Calculated properties

RhPt intermetallic (R-3m, rhombohedral) was studied in rSCAN, where its volume of the conventional unit cell (hexagonal axes) equals 87.23 Å³ and its number of atoms in the cell equals 6.

Within LDA, TlCdFBr2 (P21/m, monoclinic) is found to have a cell volume V (10 atoms) of 248.3 Å³ and a volume per atom of 24.83 Å³.

Within LDA, CaSnF2I2 (P4mm) is found to have a unit cell volume (Z = 1) of 139.0 Å³.

Within r2SCAN, Rh2Al5 intermetallic (P63/mmc, hexagonal) is found to have a unit cell volume (28 atoms) of 423.4 Å³.

L12 Pt3Ag (Pm-3m) was studied in PET-OMAD-S (machine-learned potential), where its cell volume V (Z = 1) equals 61.01 Å³.

Within r²SCAN-L, GeTe2 (P41212, tetragonal) is found to have a cell volume (12 atoms) of 417.2 Å³.

Within SevenNet-l3i5 (machine-learned potential), ZrPtZnIn intermetallic (F-43m, cubic) is found to have a conventional cell volume (16 atoms) of 290.5 Å³ and a volume per atom of 18.15 Å³.

wurtzite ZnSe (P63mc, hexagonal) was studied in LDA, where its volume of the unit cell (4 atoms) equals 87.31 Å³.

Within HSE06, layered LiNbO2 is found to have a volume of the unit cell (8 atoms) of 75.36 Å³ and a volume per atom of 9.420 Å³.

Within r2SCAN, MgCd2S3 (Cm) is found to have a unit-cell volume of 293.1 Å³ and a number of formula units Z of 2.

Within PET-OMAD-S+D3(BJ) (machine-learned potential), GeH4 (I-43m, cubic) is found to have a conventional cell volume of 126.2 Å³ and a number of atoms in the cell of 10.

Li2Zn2GeTe5 (C2) was studied in r2SCAN, where its unit cell volume (20 atoms) equals 593.2 Å³ and its volume per atom equals 29.66 Å³.

Within PBE, simple cubic Ge is found to have a unit cell volume (1 atom) of 19.92 Å³.

Within r²SCAN+rVV10, Cs3In2Bi3 (Cmcm) is found to have a volume of the conventional unit cell of 1317 Å³ and a number of atoms in the cell of 32.

MnNi2Al3 intermetallic (P4/mmm, tetragonal) was studied in PBEsol, where its unit cell volume (Z = 1) equals 72.05 Å³.

the potassium niobium oxide KNbO2 (P63/mmc, hexagonal) was studied in PBE, where its unit cell volume equals 103.3 Å³ and its number of formula units Z equals 2.